DFT results

1. Au4SnSb3 in #221, (110) surface plane, terminated by half a plane of Au2Sb2 over Au2SnSb: r2SCAN work function φ 4.6 eV
2. W5B21 in P63/m: revPBE+D3 (remark: in the model cell's axes, which needn't be the real crystal's) C11 647 GPa, C12 112 GPa, C13 152 GPa, C33 562 GPa, C44 281 GPa, C66 267 GPa
3. Ti2FeRu4RhB2 in #10: r2SCAN plasma energy 2.43 eV, root mean square (RMS) electron velocity on the Fermi surface 2.74 ×10⁵ m/s, product of electrical resistivity ρ and carrier mean free path λ 24.0 ×10⁻¹⁶ Ω m², ħω_p,min 2.11 eV, ωp,max 2.84 eV, resistivity–mean free path product along the best axis 18.4 ×10⁻¹⁶ Ω m²
4. SrRhPdP2 in #119: r2SCAN wavelength of the dip in reflectivity 450 nm, reflectivity at the dip 39 %
5. CaAu2ZnAl2 in #164: r2SCAN 5d-projected electron count per Au site in the occupied bands 9.6, occupied Au 5d band center relative to the Fermi level -5.71 eV, 3d-projected electron count per Zn site in the occupied bands 10, occupied Zn 3d band center relative to the Fermi level -8.06 eV, 3p-projected electron count per Al site in the occupied bands 2.8, occupied Al 3p band center relative to the Fermi level -3.53 eV
6. Tl2Nb3Br9 in #12: r2SCAN+rVV10 mean Tl Bader volume 31.9 Å^3, mean Nb Bader volume 14.8 Å^3, mean Br Bader volume 32.2 Å^3
7. CaAg2SnS4 in #121: r2SCAN+rVV10 incompressibility 49 GPa
8. Ho2Ni2Pb in #65: r2SCAN ρλ product along the least favorable axis 29.9 ×10⁻¹⁶ Ω m²
9. Sr2Eu2SbAsO in I4mm: r2SCAN+rVV10 mean Sr Bader volume 21.7 Å^3, mean Eu Bader volume 19.8 Å^3, mean Sb Bader volume 52.2 Å^3, mean As Bader volume 44.6 Å^3, mean O Bader volume 14.7 Å^3
10. CsHoZnSe3 in Cmcm: r2SCAN+rVV10 shifted to the HSE06 gap real part of the refractive index for E ∥ a at 589 nm 2.46, b-axis refractive index at 589 nm 2.33, refractive index nc at 589 nm 2.47
11. Ca2Ag2CuNi7 in #6: r2SCAN a-axis lattice constant 4.918 Å, lattice parameter b 4.894 Å, length of lattice vector c 6.936 Å, theoretical density 7.662 g/cm3, mean distance to the closest neighbouring atom 2.573 Å, lattice angle β of the conventional cell 90.25 degrees
12. Sc3GaAl2N6 in #8, uniaxial [001] strain of +1.6%: SCAN cell volume per atom 12 Å³ per atom
13. Ta3Mo5 in #229: r2SCAN (remark: metallic, and in good metals electrons carry most of the heat) electronic contribution to the thermal conductivity at room temperature (Wiedemann–Franz law) 160 W m⁻¹ K⁻¹, ratio of bulk to shear moduli (K/G) 2.49, speed of sound (longitudinal) 5.46 km s⁻¹, transverse sound velocity 2.79 km s⁻¹, mean sound velocity vm 3.13 km s⁻¹, Debye temperature θD 367 K, minimum lattice thermal conductivity κ_min 0.95 W m⁻¹ K⁻¹
14. Co3PtCu3 in #160: EAM (force field) (remark: without LO-TO splitting) ω_max(Γ) 289 cm-1
15. AuAsTe in #2: r2SCAN+rVV10 (remark: metallic, and in good metals electrons carry most of the heat) ratio of bulk to shear moduli (K/G) 2.73, speed of sound (longitudinal) 2.46 km s⁻¹, transverse sound velocity 1.22 km s⁻¹, mean sound velocity vm 1.37 km s⁻¹, Debye temperature θD 138 K, minimum lattice thermal conductivity κ_min 0.31 W m⁻¹ K⁻¹
16. Ba2NF(0001) [R-3m]/MoTe2(0001) [P63/mmc] interface: r2SCAN+rVV10 work of separation (WoS) 0.400 J/m², smallest cross-interface atomic separation 3.02 Å
17. Sr3Ir2Zn4 in #12: r2SCAN density of states at the Fermi energy 0.43 per eV per atom
18. Ba2NdAlO5 in #4: r2SCAN position of the strongest Raman peak 144 cm-1, percent of the area under the Raman spectrum due to the strongest band 10, Raman scattering efficiency of the most intense mode 21 ×10⁻⁹ per cm per sr, Raman efficiency summed over all modes 220 ×10⁻⁹ per cm per sr, average high-frequency dielectric constant ε∞ 3.71
19. InGaP2(100) [P-4m2] [zincblende (110)]/AgAlSe2(101) [I-42d] interface: r2SCAN+rVV10 work of separation (WoS) 0.66 J/m², smallest cross-interface atomic separation 2.41 Å, interface dipole -0.18 eV
20. La4Rh7Sb6 in #229: r2SCAN bare conduction-electron plasma energy Ep 2.17 eV, lowest plasmon excitation energy 14.96 eV, solar absorptivity of the opaque material 48 %, visible light transmittance of a 10 nm film 34 %, average imaginary part of the interband relative permittivity (800–2500 nm) 35
21. LaRh6Si4 in P-6m2: r2SCAN (remark: metallic, and in good metals electrons carry most of the heat) electronic contribution to the thermal conductivity at room temperature (Wiedemann–Franz law) 34 W m⁻¹ K⁻¹, ratio of bulk to shear moduli (K/G) 2.20, speed of sound (longitudinal) 6.17 km s⁻¹, transverse sound velocity 3.28 km s⁻¹, mean sound velocity vm 3.67 km s⁻¹, Debye temperature θD 445 K, minimum lattice thermal conductivity κ_min 1.2 W m⁻¹ K⁻¹
22. Ba2Ga3Al4Ge in #115: r2SCAN principal EFG component Vzz at the Ba site 3.10 ×10²¹ V/m², asymmetry parameter of the electric field gradient at Ba 0.56, magnitude of the Ba quadrupole coupling constant 17.7 MHz, max. NQR freq. (Ba) 9.29 MHz, principal EFG component Vzz at the Ge site -10.5 ×10²¹ V/m², asymmetry parameter of the electric field gradient at Ge 0.00
23. Ba2MgAsP in #36: r2SCAN and r2SCAN+rVV10 optical permittivity ε_opt 7.78, ionic dielectric constant ε_ion 7.85, optical index n 2.79, birefringence magnitude 0.100, reflectivity below the band gap 0.223, electronic polarisability 25.8 Å³ per formula unit
24. RbC4O3SF9 in #14: r2SCAN+rVV10 shifted to the HSE06 gap direct absorption onset at α = 1 μm⁻¹ 7.90 eV, calculated absorption edge offset above Eg 0.32 eV, direct absorption onset at α = 10 μm⁻¹ 8.21 eV, direct optical absorption coefficient α at λ = 589 nm 0.00 per μm, ideal solar conversion efficiency of a 0.5 micron thick PV cell without phonon-assisted absorption 0.0 %